Calculated properties

crystal	space group	case	method	remark	net spin moment [μ_B/atom]
C16H12CuN8	C2/c, No. 15	-	r²SCAN+rVV10	-	0.03
Mn3Sn	Fm-3m	-4.5% uniaxial strain along [001], other dimensions held	HSE06	not the ground state	3.05
UB2	P6/mmm	-	GGA-PBEsol	-	0.00
CsFeMoO5	P2_1, No. 4	-	HSE06	-	0.00